Simulation summary

When Al substituting for Ge (Al_Ge) in Ag2MgGeSe4 [#82] is calculated with the study of a defect in HSE06 (with r2SCAN+rVV10's lattice and size correction), the EA − E_VBM of the defect (HSE06) is 0.25 eV and the HSE06 energy separation between the deepest defect level and the nearest band edge is 0.25 eV.